formula; symmetry; theory; remark; result
AgNO3; R-3c; DFT-PBEsol; -; "cell volume V (hexagonal axes, 30 atoms) 381.2 Å³; volume per atom 12.71 Å³"
monoclinic Cu3PSe2S2; C2, no. 5; DFT-r2SCAN; -; "volume of the conventional unit cell (16 atoms) 299.5 Å³; volume per atom 18.72 Å³"
trigonal PdAuInSb; P3m1, no. 156; PET-OMAD-S (machine-learned potential); -; "cell volume 83.97 Å³; number of atoms in the cell 4; volume per atom 20.99 Å³"
hexagonal ZrRh2; P6_3/mmc, no. 194; SevenNet-0 (machine-learned potential); -; "unit cell volume 99.09 Å³; number of formula units Z 2"
trigonal Mn2PdBi2; P3m1, no. 156; r2SCAN+rVV10; -; "conventional cell volume 111.6 Å³; number of atoms in the cell 5"
YZrIr2Ga; F222; MACE-MPA-0 (machine-learned potential); -; "conventional cell volume 398.0 Å³; number of atoms in the cell 20"
Co; Fm-3m; DFT-r2SCAN; -; "cell volume 43.32 Å³; number of atoms in the cell 4"
ZrRuTe; F-43m; DFT-r2SCAN; -; "unit cell volume 249.0 Å³; number of atoms in the cell 12"
rhombohedral Hg3ZnSTe3; R3m, no. 160; DFT-r2SCAN; -; unit cell volume (hexagonal axes, 24 atoms) 746.7 Å³
trigonal Li2Zn2Mo2O9; P-3c1, no. 165; DFT-HSE06; -; volume of the unit cell (30 atoms) 312.0 Å³
tetragonal GeSb2Se2Te2; I-4m2, no. 119; SevenNet-l3i5 (machine-learned potential); -; "unit cell volume 402.2 Å³; number of atoms in the cell 14"
V2Se5; C2/c; HSE12s; doubtful; "unit-cell volume 615.2 Å³; number of formula units Z 4"
HgZnS2; R3m; r2SCAN+rVV10; -; "volume of the unit cell (hexagonal axes) 267.2 Å³; number of formula units Z 3"
orthorhombic B3NP2; Imm2, no. 44; GFN1-xTB (tight binding); -; "volume of the unit cell (12 atoms) 116.9 Å³; volume per atom 9.739 Å³"
rhombohedral Mn2ReTcO6; R3, no. 146; DFT-r2SCAN; -; unit cell volume (hexagonal axes, Z = 3) 330.3 Å³
2H-Si; -; DFT-r2SCAN; -; "conventional cell volume 80.46 Å³; number of atoms in the cell 4"
rhombohedral K2Ge2O3; R-3m, no. 166; DFT-HSE06; -; "cell volume V (hexagonal axes, 21 atoms) 394.0 Å³; volume per atom 18.76 Å³"
orthorhombic Cs2AgAuCl5F; Fmm2, no. 42; SevenNet-l3i5+D3(BJ) (machine-learned potential); -; "unit cell volume 1127 Å³; number of formula units Z 4; volume per atom 28.18 Å³"
tetragonal In2GaSbAs4; I-4, no. 82; DFT-PBEsol; -; "unit cell volume 452.5 Å³; number of formula units Z 2"
cristobalite-like BPO4; -; HSE06+D3; -; "conventional cell volume 124.0 Å³; number of atoms in the cell 12"
Sr4SnSi2GeO12; P1; DFT-PBEsol; -; "cell volume 296.4 Å³; number of formula units Z 1"
hexagonal MnTe; P6_3/mmc, no. 194; CHGNet 0.3.0 (machine-learned potential); -; "unit cell volume 90.92 Å³; number of formula units Z 2; volume per atom 22.73 Å³"
rhombohedral PbZnSe2; R-3m, no. 166; DFT-PBE; -; "volume of the conventional unit cell (hexagonal axes) 291.6 Å³; number of atoms in the cell 12"
tetragonal ZrCl4; I4_1/amd, no. 141; r2SCAN+D4; -; "cell volume V (Z = 4) 453.2 Å³; volume per atom 22.66 Å³"